Simulation summary

When Y3Ag2Si4 (C2/m, no. 12) is calculated with DFT (r2SCAN), the mean Bader charge (Y) is 1.71 e, the mean Bader charge (Ag) is -0.95 e and the mean Bader charge (Si) is -0.81 e. We ran r²SCAN with spin–orbit coupling on CB electrons in Sr2Sb2O7 (Imma, no. 74) and found that its highest power factor over relaxation time (300 K) is 2.4 ×10¹⁰ W/(m K² s), its highest power factor over relaxation time (600 K) is 6.6 ×10¹⁰ W/(m K² s) and its highest power factor over relaxation time (900 K) is 12 ×10¹⁰ W/(m K² s).